DFT results

Calculations on AgAuSe (P6_3/mmc, hexagonal) with r2SCAN meta-GGA (remark: doubtful: it relaxed to a cell whose proportions differ from the given one's by over 8%) yield a cell volume of 122.8 Å³, a number of formula units Z of 2 and a volume per atom of 20.46 Å³.
With r2SCAN meta-GGA, we obtain for Ti3B2 (P4/mbm, tetragonal) a cell volume (Z = 2) of 118.3 Å³.
With r²SCAN+rVV10, we obtain for Li2GaBS4 (I-4, tetragonal) a cell volume of 275.5 Å³, a number of formula units Z of 2 and a volume per atom of 17.22 Å³.
With r2SCAN meta-GGA, we obtain for BaSrNF (R3m, rhombohedral) a cell volume (hexagonal axes) of 249.7 Å³ and a number of formula units Z of 3.
With r²SCAN+rVV10, we obtain for B1 lead selenide a cell volume of 231.5 Å³ and a number of formula units Z of 4.
Calculations on Y3AsS (P2_1/m, monoclinic) with HSE06 hybrid DFT yield a cell volume (Z = 2) of 251.9 Å³.
With DFT (PBEsol), we obtain for Cu3Sn2Sb (P4/mmm, tetragonal) a cell volume (6 atoms) of 109.2 Å³.
Calculations on HfPt2 (Cmcm) with r²SCAN+SOC yield a cell volume (12 atoms) of 203.8 Å³.
With DFT (PBEsol), we obtain for ordered Ta0.75Nb0.25Ru (Imm2, orthorhombic) a cell volume (16 atoms) of 247.7 Å³ and a volume per atom of 15.48 Å³.
Calculations on Y2Pd5PtSi (Cm, monoclinic) with r2SCAN meta-GGA yield a cell volume (Z = 2) of 315.4 Å³.
Calculations on demicheleite-(Br) (BiSBr) (Pnma) with DFT (PBEsol) yield a cell volume (12 atoms) of 321.6 Å³.
With r2SCAN meta-GGA, we obtain for K2Zn3H8 (P4bm, tetragonal) a cell volume (26 atoms) of 352.6 Å³ and a volume per atom of 13.56 Å³.